First-principles data

With r²SCAN, we obtain for Zr4V2In3C3 (C2/c) a resistivity times mean free path along worst axis of 46.0 ×10⁻¹⁶ Ω m².
Calculations on Ca5Ag4Au (P4/mmm) with r²SCAN yield a resistivity times mean free path along worst axis of 10.3 ×10⁻¹⁶ Ω m².
Calculations on Ca2IrAuN (P4/mmm) with r²SCAN yield a resistivity times mean free path along worst axis of 32.3 ×10⁻¹⁶ Ω m².
With r²SCAN, we obtain for Nd3Co13B2 (P6/mmm) a resistivity times mean free path along worst axis of 21.8 ×10⁻¹⁶ Ω m² and a spin polarisation of current of 48 %.
With r²SCAN, we obtain for ScMg2Pd9 (P4/mmm) a resistivity times mean free path along worst axis of 10.4 ×10⁻¹⁶ Ω m².
With r²SCAN, we obtain for SrAgIn4 (Cmcm) a resistivity times mean free path along worst axis of 24.3 ×10⁻¹⁶ Ω m².
With r²SCAN, we obtain for Pa2Pu3ZrN6 (C2/m) a resistivity times mean free path along worst axis of 34.7 ×10⁻¹⁶ Ω m² and a spin polarisation of current of -79 %.
With r2SCAN+rVV10, we obtain for Ni2FeSe3 (P2_1/m) a resistivity times mean free path along worst axis of 52.0 ×10⁻¹⁶ Ω m² and a spin polarisation of current of 41 %.
With r²SCAN, we obtain for Ba2PdPt2 (C2/c) a resistivity times mean free path along worst axis of 87.4 ×10⁻¹⁶ Ω m².
With r²SCAN, we obtain for Mn4AuGaC2 (P-6m2) a resistivity times mean free path along worst axis of 62.3 ×10⁻¹⁶ Ω m².
With r²SCAN, we obtain for LaPd2Bi (Pmmn) a resistivity times mean free path along worst axis of 75.2 ×10⁻¹⁶ Ω m².
With r²SCAN, we obtain for TaRh2Pt3 (Fddd) a resistivity times mean free path along worst axis of 16.1 ×10⁻¹⁶ Ω m².
With r²SCAN, we obtain for TiZnAl2 (P4/mmm) a resistivity times mean free path along worst axis of 15.0 ×10⁻¹⁶ Ω m².
Calculations on TiNb3Mo4 (Pmmm) with r²SCAN yield a resistivity times mean free path along worst axis of 8.38 ×10⁻¹⁶ Ω m².
Calculations on Sr3Pd4Al7 (C2/m) with r²SCAN yield a resistivity times mean free path along worst axis of 30.4 ×10⁻¹⁶ Ω m².
With r²SCAN, we obtain for Zr2As (P-62m) a resistivity times mean free path along worst axis of 31.9 ×10⁻¹⁶ Ω m².